Calculated properties

compound	symmetry	case	method	remark	result	observed
cubic Pd2NiIn	Fm-3m	-	DFT-PBEsol	-	ρ 10.90 g cm⁻³; Fermi-level density of states 0.59 per eV per atom	-
rhombohedral CuMoO2	R-3m	-	DFT-r2SCAN	-	ρ 7.41 g cm⁻³; energy relative to competing phases 270 meV/atom; cohesive energy per atom 5.11 eV/atom; Fermi-level density of states 0.25 per eV per atom	-
cubic Rb4Cu3MgF12	Im-3	-	DFT-r2SCAN	-	ρ 4.72 g cm⁻³; energy relative to competing phases 15 meV/atom; cohesive energy per atom 4.00 eV/atom	-
monoclinic Sc4ZrN4	C2/m	-	DFT-r2SCAN	-	ρ 4.65 g cm⁻³; energy relative to competing phases 18 meV/atom; cohesive energy per atom 6.48 eV/atom; Fermi-level density of states 0.24 per eV per atom	-
Zn0.25Mn0.75Se	F-43m	random alloy	DFT-r2SCAN	-	ρ 4.64 g cm⁻³	-
tetragonal PrMn2Si2B	P4/mmm	-	DFT-r2SCAN	-	ρ 5.74 g cm⁻³; energy relative to competing phases 97 meV/atom; Fermi-level density of states 0.31 per eV per atom	-
monoclinic La2NdYPd4	Cm	-	DFT-PBEsol	-	ρ 8.301 g cm⁻³; mean NN distance 2.947 Å; lattice parameter a 7.674 Å; length of lattice vector b 9.085 Å; lattice parameter c 5.708 Å; interaxial angle β in the conventional cell 109.7 degrees	-
amorphous GeSbTe (atomic ratio Ge:Sb:Te = 13:6:81)	-	-	r²SCAN+rVV10	a learned potential made the glass	mass density 5.629 g cm⁻³; tensile modulus 19.872 GPa; mean coordination number 2.513; mean bond length 2.782 Å; energy of formation from the elements 0.082 eV/atom	-
amorphous Zn–In–Hf–O (16.1 at.% Zn, 15.3 at.% In, 9.9 at.% Hf and 58.8 at.% O)	-	-	r²SCAN+rVV10	a learned potential made the glass	mass density 7.182 g cm⁻³; tensile modulus 112.215 GPa; mean cation coordination number 5.222; mean bond length 2.089 Å; energy of formation from the elements -2.251 eV/atom	-
Al2SeF4	C2/m	-	r²SCAN+rVV10	-	ρ 3.14 g cm⁻³; cohesive energy per atom 5.09 eV/atom	-
orthorhombic indium antimonide (InSb)	Pmna	-	DFT-r2SCAN	-	ρ 6.974 g cm⁻³; mean NN distance 3.029 Å; lattice parameter a 5.811 Å; length of lattice vector b 24.55 Å; lattice parameter c 3.159 Å; ⟨d⟩ from the In site to its 6 NNs 3.168 Å	InSb (zincblende, F-43m): density = 5.7751 g/cm³ (300 K)
rhombohedral CdZnSSe	R3m	-	DFT-r2SCAN	-	ρ 4.986 g cm⁻³; mean NN distance 2.414 Å; lattice parameter a 4.078 Å; lattice parameter c 20.03 Å; ⟨d⟩ from the Cd site to its 4 NNs 2.558 Å	-
BiAsTa2O8	P-1	-	DFT-r2SCAN	-	ρ 7.944 g cm⁻³; mean NN distance 1.880 Å; lattice parameter a 5.449 Å; length of lattice vector b 7.664 Å; lattice parameter c 7.919 Å; mean As–neighbor distance (6 nearest neighbors) 2.327 Å	-
FeV2Si2	P4/mbm	-	DFT-PBEsol	-	ρ 5.784 g cm⁻³; mean NN distance 2.349 Å; lattice parameter a 5.999 Å; lattice parameter c 3.412 Å; ⟨d⟩ from the V site to its 15 NNs 2.767 Å	-
trigonal MnAuF9	P-3	-	r²SCAN+rVV10	-	ρ 5.20 g cm⁻³; cohesive energy per atom 3.10 eV/atom	-
orthorhombic LaBi5	Cmmm	-	r²SCAN+rVV10	-	ρ 10.5 g cm⁻³	-